1. YCo2NiB (#123): DFT (r2SCAN) free-carrier plasma frequency 1.73 eV, square root of the mean-square Fermi velocity 3.16 ×10⁵ m/s, ρλ 56.9 ×10⁻¹⁶ Ω m², smallest intraband plasma frequency 1.70 eV, ħω_p (max) 1.79 eV, figure of merit ρλ along the optimal transport axis 50.7 ×10⁻¹⁶ Ω m²
2. Y4AsTeSe2 (#10): r2SCAN+rVV10 free-carrier plasma frequency 3.93 eV, square root of the mean-square Fermi velocity 6.27 ×10⁵ m/s, ρλ 21.2 ×10⁻¹⁶ Ω m², smallest intraband plasma frequency 3.24 eV, ħω_p (max) 4.25 eV, figure of merit ρλ along the optimal transport axis 18.4 ×10⁻¹⁶ Ω m²
3. La2NiPtN (P4/mmm): DFT (r2SCAN) free-carrier plasma frequency 4.20 eV, square root of the mean-square Fermi velocity 4.57 ×10⁵ m/s, ρλ 14.3 ×10⁻¹⁶ Ω m², smallest intraband plasma frequency 3.94 eV, ħω_p (max) 4.67 eV, figure of merit ρλ along the optimal transport axis 10.9 ×10⁻¹⁶ Ω m²
4. Ti4GePN2 (#187): DFT (r2SCAN) free-carrier plasma frequency 4.02 eV, square root of the mean-square Fermi velocity 4.69 ×10⁵ m/s, ρλ 15.3 ×10⁻¹⁶ Ω m², smallest intraband plasma frequency 2.87 eV, ħω_p (max) 4.49 eV, figure of merit ρλ along the optimal transport axis 12.2 ×10⁻¹⁶ Ω m²
5. La3Mg3Pt2In (#189): DFT (r2SCAN) free-carrier plasma frequency 3.12 eV, square root of the mean-square Fermi velocity 4.09 ×10⁵ m/s, ρλ 21.8 ×10⁻¹⁶ Ω m², smallest intraband plasma frequency 2.21 eV, ħω_p (max) 4.41 eV, figure of merit ρλ along the optimal transport axis 11.6 ×10⁻¹⁶ Ω m²
6. tulameenite (FePt2Cu): DFT (r2SCAN) free-carrier plasma frequency 6.72 eV, square root of the mean-square Fermi velocity 6.75 ×10⁵ m/s, ρλ 8.30 ×10⁻¹⁶ Ω m², smallest intraband plasma frequency 5.86 eV, ħω_p (max) 7.12 eV, figure of merit ρλ along the optimal transport axis 6.95 ×10⁻¹⁶ Ω m²
7. Y6TeS12 (R-3): DFT (r2SCAN) free-carrier plasma frequency 0.49 eV, square root of the mean-square Fermi velocity 1.27 ×10⁵ m/s, ρλ 318 ×10⁻¹⁶ Ω m², smallest intraband plasma frequency 0.39 eV, ħω_p (max) 0.54 eV, figure of merit ρλ along the optimal transport axis 284 ×10⁻¹⁶ Ω m²
8. Ca2Ni3RhGa4 (#115): DFT (r2SCAN) free-carrier plasma frequency 4.38 eV, square root of the mean-square Fermi velocity 5.27 ×10⁵ m/s, ρλ 14.4 ×10⁻¹⁶ Ω m², smallest intraband plasma frequency 3.73 eV, ħω_p (max) 4.67 eV, figure of merit ρλ along the optimal transport axis 12.4 ×10⁻¹⁶ Ω m²